DFT results

| Compound | Symmetry | Method | Vibrational entropy (50 K) [J/(mol K)] | Vibrational entropy (100 K) [J/(mol K)] | Vibrational entropy (200 K) [J/(mol K)] | Vibrational entropy (298 K) [J/(mol K)] | Vibrational entropy (600 K) [J/(mol K)] | Vibrational entropy (1000 K) [J/(mol K)] |
|---|---|---|---|---|---|---|---|---|
| IrPSe | Pca21, no. 29 | r2SCAN | 3.6 | 17.7 | 48.6 | 72.9 | 121.5 | 158.7 |
| antifluorite Li2Te | - | r2SCAN | 10.8 | 29.4 | 63.6 | 89.1 | 138.6 | 176.1 |